Simulation summary

Task: estimate the r²SCAN+U result for LiNiVO4 in P4122, tetragonal.
Answer: bulk modulus 135 GPa

Task: estimate the r2SCAN result for Ca4Y2Mn3Al9 in P-3m1, trigonal.
Answer: bulk modulus 62 GPa

Q: What does r2SCAN give for AgAuZn in P63/mmc, hexagonal?
A: The bulk modulus is 119 GPa.

Task: estimate the LDA result for Cs2AuCl in Cmcm, orthorhombic.
Answer: bulk modulus 20 GPa

Q: What does r2SCAN give for Sc6VBi2 in P-62m, hexagonal?
A: The bulk modulus is 66 GPa.

Q: What does r2SCAN give for Hf4AuGeN2 in P-6m2, hexagonal?
A: The bulk modulus is 187 GPa.

Q: What does r2SCAN give for Ti6NbSb in Amm2, orthorhombic?
A: The bulk modulus is 114 GPa.

Task: estimate the rev-vdW-DF2 result for Rh2I5Br in Cm, monoclinic.
Answer: bulk modulus 20 GPa

Task: estimate the r2SCAN result for Pd2PtCu2Au2 in C2/m, monoclinic.
Answer: bulk modulus 177 GPa

Q: What does r2SCAN give for CdSi2O5 in Pbam, orthorhombic?
A: The bulk modulus is 222 GPa.

Task: estimate the r²SCAN+rVV10 result for CsAuSiS3 in C2/m, monoclinic.
Answer: bulk modulus 16 GPa

Task: estimate the r²SCAN+rVV10 result for C14H11O4Rb in C2/c, monoclinic.
Answer: bulk modulus 14 GPa

Q: What does r²SCAN+rVV10 give for Sr2LaAgSe4 in P2/m, monoclinic?
A: The bulk modulus is 53 GPa.

Q: What does MACE-MPA-0 (machine-learned potential) give for ZrRuCoIn in F-43m, cubic?
A: The bulk modulus is 153 GPa.

Q: What does PBEsol give for wurtzite MgS in P63mc?
A: The bulk modulus is 58 GPa.
Experiment gives MgS (Fm-3m) a bulk modulus of 78.9 GPa.

Q: What does r2SCAN give for RbHoO2 in R-3m, rhombohedral?
A: The bulk modulus is 91 GPa.